First-principles data

We ran DFT (r2SCAN) on MoFePt6 (P4/mmm) and found that its density of states at the Fermi energy including spin-orbit interaction is 0.80 per eV per atom.

When the tetragonal CoNi6Ga(001) surface (P4/mmm) is calculated with DFT (r2SCAN), the surface energy γ is 2.1 J m⁻².

When orthorhombic LaIr2P (Cmcm) is calculated with DFT (r2SCAN), the stiffness coefficient c11 is 252 GPa, the stiffness coefficient c12 is 113 GPa, the stiffness coefficient c13 is 146 GPa, the stiffness coefficient c22 is 310 GPa, the stiffness coefficient c23 is 139 GPa and the stiffness coefficient c33 is 268 GPa.

When Rb3SiS3 (C2/m) is calculated with r2SCAN+rVV10, the electron DOS effective mass is 0.91 m₀, the conduction band effective density of states Nc at 300 K is 2.2e+19 cm⁻³, the energy offset of the second conduction band from the first is 0.83 eV, the effective hole mass is 2.0 m₀, the hole DOS effective mass is 3.2 m₀ and the effective density of states for holes at T = 300 K is 1.4e+20 cm⁻³.

When trigonal Si5C (P3m1) (under 6 GPa) is calculated with GFN1-xTB (tight binding) (remark: without LO-TO splitting), the highest optical phonon frequency at Γ is 671 1/cm.

We ran DFT (PBEsol) on cubic K3TaS4 (I-43m) and found that its lowest optical phonon frequency at Γ (imaginary shown as negative) is 51.07 1/cm, its mean electronic dielectric constant ε∞ is 3.921, its long-wavelength refractive index n∞ averaged over polarisation directions is 1.980 and its birefringence (ne − no) is 0.000.

When monoclinic La6NiOs2Br3 (C2/m) is calculated with r2SCAN+rVV10, the resistivity × MFP, worst axis is 308 ×10⁻¹⁶ Ω m².

We ran DFT (r2SCAN) on tetragonal AcHg2Al2 (P4/nmm) and found that its real part of the relative permittivity at 633 nm is 0.61 and its imaginary part of the dielectric constant at a wavelength of 633 nm is 27.

We ran DFT (r2SCAN) on orthorhombic Pt2Cu3Au3 (Immm) and found that its plasma frequency is 6.06 eV, its RMS Fermi velocity is 7.26 ×10⁵ m/s, its ρ0 × λ is 10.5 ×10⁻¹⁶ Ω m², its lowest plasma frequency ωp is 5.94 eV, its ħω_p (max) is 6.28 eV and its electrical resistivity times electron mean free path (ρ·λ) for transport along the best axis is 9.44 ×10⁻¹⁶ Ω m².

We ran r2SCAN+rVV10 on rhombohedral La3SeS3 (R-3) and found that its perceptual lightness L* is 50, its redness (a*) is -1, its CIELAB yellow-blue coordinate b* is -6 and its CIELAB chroma C* is 6.

When Ti2Ir3In (P4/mmm) is calculated with DFT (r2SCAN), the electric field gradient Vzz at Ti is 0.67 ×10²¹ V/m², the electric field gradient asymmetry η at the titanium nucleus is 0.00, the magnitude of the Ti quadrupole coupling constant is 4.00 MHz, the highest NQR transition frequency for Ti is 0.858 MHz, the electric field gradient Vzz at In is -3.86 ×10²¹ V/m² and the electric field gradient asymmetry η at the indium nucleus is 0.00.

We ran DFT (r2SCAN) on tetragonal WCo3Ni4 (I4/mmm) and found that its real part of the relative permittivity at 633 nm is -7.2 and its imaginary part of the dielectric constant at a wavelength of 633 nm is 42.

When orthorhombic RuOI2 (Immm) is calculated with hybrid DFT (HSE06), the theoretical Eg^dir is 0.73 eV.

We ran HSE06 + SOC on holes in SrBiO2(NO3) (Cm) and found that its largest ratio of power factor to scattering time at 300 K is 5.9 ×10¹⁰ W/(m K² s), its largest ratio of power factor to scattering time at 600 K is 14 ×10¹⁰ W/(m K² s) and its largest ratio of power factor to scattering time at 900 K is 19 ×10¹⁰ W/(m K² s).

We ran mBEEF on RhAl2 (Fm-3m) and found that its theoretical E_gap is 0.0 eV.

We ran DFT (r2SCAN) on cubic MoFeCoSi (F-43m) and found that its magnetization M is 0.7 Bohr magnetons per atom.

When RuWO4N (C2/m) is calculated with r2SCAN+rVV10, the mean atomic volume is 12 Å³ per atom.

We ran r2SCAN with HSE06 band edges on a gallium vacancy (V_{Ga}) in rhombohedral CdGa4P4S (R3m) (Wyckoff 3a (0, 0, 0.59), at the chemical potential limit that most favors the defect) (remark: further charges may be stable) and found that its formation energy for EF in the middle of the band gap is 2.21 eV.

We ran DFT (r2SCAN) on monoclinic HfTi4Bi (C2/m) (remark: metallic, and in good metals electrons carry most of the heat) and found that its bulk/shear modulus ratio is 1.83, its longitudinal speed of sound is 4.63 km/s, its shear wave velocity is 2.60 km/s, its mean sound velocity vm is 2.89 km/s, its θD is 321 K and its theoretical minimum κL is 0.76 W m-1 K-1.

We ran DFT (r2SCAN) on tetragonal Sr2CeF8 (I-42m) and found that its energy offset of the second conduction band from the first is 0.04 eV, its effective hole mass is 11 m₀, its hole DOS effective mass is 19 m₀, its effective density of states for holes at T = 300 K is 2.1e+21 cm⁻³ and its ΔE(VB1–VB2) is 0.00 eV.

We ran DFT (r2SCAN) on orthorhombic CdUO4 (cadmium uranate) (Cmmm) (temp. 600 K) and found that its median mean free path of heat-carrying phonons is 11 nm, its median heat-carrier speed is 2.8 km/s and its thermal-conductivity-weighted median phonon lifetime is 4.6 ps.

We ran r2SCAN+D4 on orthorhombic Ge2Te (Cmcm) and found that its interlayer sliding barrier is 6.45 meV/Å^2 and its interlayer sliding barrier (at the harder gap if there are two) is 6.45 meV/Å^2.

When tetragonal MnPd2Ag (P4/mmm) is calculated with DFT (r2SCAN), the stiffness coefficient c11 is 191 GPa, the stiffness coefficient c12 is 91.0 GPa, the stiffness coefficient c13 is 131 GPa, the stiffness coefficient c33 is 178 GPa, the stiffness coefficient c44 is 88.2 GPa and the stiffness coefficient c66 is 55.2 GPa.

When tetragonal MnRu5Si4 (P4/mmm) is calculated with DFT (r2SCAN) (remark: not the ground state), the theoretical E_gap is 0.0 eV.